Computed values

We ran DFT (r2SCAN) on GeMgO2 in Pnma and found that its volume of the conventional unit cell is 214.0 Å³, its number of atoms in the cell is 16 and its volume per atom is 13.37 Å³.
We ran DFT (r2SCAN) on La31Sc in Pm-3m and found that its volume of the conventional unit cell is 1208 Å³, its number of formula units Z is 1 and its volume per atom is 37.76 Å³.
We ran PET-OMat-S (machine-learned potential) on Ta2NbWO8 in C2/m and found that its volume of the conventional unit cell is 296.2 Å³ and its number of atoms in the cell is 24.
When C12A7 electride (Al7Ca6O16) is calculated with r2SCAN+rVV10, the volume of the conventional unit cell (Z = 4) is 1714 Å³.